Calculated properties

Crystal	Space group	Case	Method	Remark	Result
BaHfF₆	Cmme, #67	Hf self-interstitial, in the growth regime where the defect forms most readily	r2SCAN with HSE06 band edges	further charges may be stable	E_form at the VBM (q = +4) -21.75 eV; E_form at the VBM (q = +3) -16.13 eV; E_form at the VBM (q = +2) -9.53 eV; E_form at the VBM (q = +1) -2.41 eV
Mg₃SeO₆	R3̄, #148	-	DFT-r2SCAN	-	one-dimensional r.m.s. amplitude of vibration of magnesium atoms at 298 K 0.069 Å; one-dimensional r.m.s. amplitude of vibration of selenium atoms at 298 K 0.051 Å; one-dimensional r.m.s. amplitude of vibration of oxygen atoms at 298 K 0.070 Å
Fe₂Co	P3̄m1, #164	-	HSE12	-	calculated E_gap 0.0 eV
Cr₅NiTe₈	P2/m, #10	ε_biax = -1.5% in the (001) plane	DFT-PBEsol	-	maximum first-shell bond length around nickel 2.976 Å; ε_zz (z normal to the (001) plane) 1.564 %
diopside (CaMgSi₂O₆)	C2/c, #15	Al replacing Mg, in the growth regime where the defect forms most readily	r2SCAN with HSE06 band edges	further charges may be stable	midgap formation energy -0.59 eV
anti-Ruddlesden-Popper Ba₄Sb₂O	I4/mmm, #139	-	HSE06 + spin-orbit coupling	-	intrinsic conductivity normalised by the relaxation time τ at 600 K 0.00033 ×10¹⁸ per Ω m s; intrinsic conductivity normalised by the relaxation time τ at 900 K 0.012 ×10¹⁸ per Ω m s
Nb₃B₂(110)/YZn(111)	-	-	r2SCAN+rVV10	-	W_sep 3.69 J/m²; minimum interfacial distance 2.21 Å; contact potential V_c 0.96 eV
(001) NdAu₂Al₂ surface	P4/nmm, #129	-	DFT-r2SCAN	-	surface energy 1.4 J/m²
MgAg₂Cu	I4/mmm, #139	-	DFT-PBEsol	-	min. optical phonon freq. at Γ (imag. as negative) 93.27 cm-1
CeAg₂S₃	Cmmm, #65	-	DFT-r2SCAN	-	Bader partial charge averaged over Ag sites 0.47 e; Bader partial charge averaged over Ce sites 1.97 e; Bader partial charge averaged over S sites -0.97 e
RuCu₄Zn₅	Pmmm, #47	-	DFT-r2SCAN	-	shear modulus G 42.7 GPa; modulus of elasticity 117 GPa; Poisson's ratio 0.37; ρ 8.96 g/cm^3; K 145 GPa; universal elastic anisotropy index 15
zircon-type ZrSiO₄	-	F–La complex (F_O–La_Zr)	DFT-HSE06	-	binding energy (positive if bound) for (F_O–La_Zr)⁺¹ from F_O⁺¹ + La_Zr⁰ 0.35 eV; binding energy (positive if bound) for (F_O–La_Zr)⁰ from F_O⁺¹ + La_Zr⁻¹ 0.59 eV
Sc₄Mg₃Au	P4/mmm, #123	-	DFT-r2SCAN	-	Bader partial charge averaged over Sc sites 1.12 e; Bader partial charge averaged over Mg sites -0.71 e; Bader partial charge averaged over Au sites -2.36 e
ordered LiSn₀.₅Ge₀.₅S₂	Cm, #8	-	DFT-r2SCAN	-	formation energy -0.9 eV per atom
OsSe₂Cl₁₂	Fdd2, #43	-	r2SCAN+rVV10	-	highest spin moment in any atom-centred sphere 1.15 Bohr magnetons; splitting between spin-up and spin-down bands averaged over the top 1 eV of filled states 0.031 eV; mean spin splitting ⟨ΔE_s⟩ of the empty bands (lowest 1 eV) 0.018 eV; relative energy of the lowest-lying non-altermagnetic spin structure (lowest altermagnet taken as zero) -0.1 meV per magnetic atom
Na3Pu2F8	Cmmm	-	r2SCAN+U	-	N(E_F) 0.41 per eV per atom
KCuZrSe₃	Cmcm, #63	-	DFT-r2SCAN	without LO-TO splitting	highest phonon wavenumber at q = 0 (without LO–TO splitting) 233 cm-1
(201) HfSb surface	P2₁3, #198	-	DFT-r2SCAN	-	work function 4.3 eV
C₁₈H₁₂O₁₄Y₂	P1̄, #2	-	DFT-HSE06	-	calculated E_gap 4.3 eV
WMo3S8	P-6m2	Mo 3d core level, reference: molybdenum, in space group 229	DFT-r2SCAN	-	binding energy with respect to the top of the valence band 228.73 eV; chemical shift of the core level 0.83 eV; initial-state BE shift 0.58 eV; final-state relaxation component of ΔBE 0.25 eV
non-crystalline Ge₀.₂₈Sb₀.₀₅Te₀.₂₄Se₀.₄₃	-	-	r2SCAN+rVV10	a learned potential made the glass	mass density 4.796 g/cm^3; modulus of elasticity 18.750 GPa; average coordination number 2.603; avg. bond length 2.502 Å; formation energy E_f -0.110 eV per atom
MgCdSi2P4	I-4	-	DFT-r2SCAN	-	C11 127 GPa; C12 57.1 GPa; C13 66.5 GPa; C33 100 GPa; C44 56.3 GPa; C66 49.2 GPa
Hg0.4375Zn0.5625Se/MgS0.1875Se0.8125 on InP(110)	-	-	HSE06 + spin-orbit coupling	-	ΔE_c (MgS₀.₁₈₇₅Se₀.₈₁₂₅ relative to Hg₀.₄₃₇₅Zn₀.₅₆₂₅Se) 1.455 eV; ΔE_v (Hg₀.₄₃₇₅Zn₀.₅₆₂₅Se relative to MgS₀.₁₈₇₅Se₀.₈₁₂₅) 1.165 eV; calculated bandgap of Hg₀.₄₃₇₅Zn₀.₅₆₂₅Se 0.981 eV; calculated bandgap of MgS₀.₁₈₇₅Se₀.₈₁₂₅ 3.602 eV
NiAl₃	C2/m, #12	+1% uniaxial deformation along [100]	DFT (LDA)	-	DOS within ~0.2 eV of E_F 0.467 states/eV per atom; ⟨v_F⟩ 6.802 10⁵ m/s